LaRh2GeBi [P4/nmm]
functional: r²SCAN
colour CIELAB (L*): 71
colour CIELAB (a*): 0.00
colour CIELAB (b*): 0.00
colour CIELAB (C*): 0.00

Ca3Pd3In [Cmcm]
functional: r²SCAN
colour CIELAB (L*): 77
colour CIELAB (a*): 7
colour CIELAB (b*): 6
colour CIELAB (C*): 10

CaCu4Ga8 [I4/mmm]
functional: r²SCAN
colour CIELAB (L*): 89
colour CIELAB (a*): 0.00
colour CIELAB (b*): 2
colour CIELAB (C*): 2

La8Ga2Al [Immm]
functional: r²SCAN
colour CIELAB (L*): 85
colour CIELAB (a*): 0.00
colour CIELAB (b*): 1
colour CIELAB (C*): 1